Calculated properties

the study of a defect in HSE06 (with r2SCAN's lattice and size correction) gives a H interstitial (H_i) in Hg3CdSe4 in Pmn21, no. 31 a formation energy of interstitial H⁺ at the valence band maximum (HSE06, relative to H2 gas) of 0.46 eV.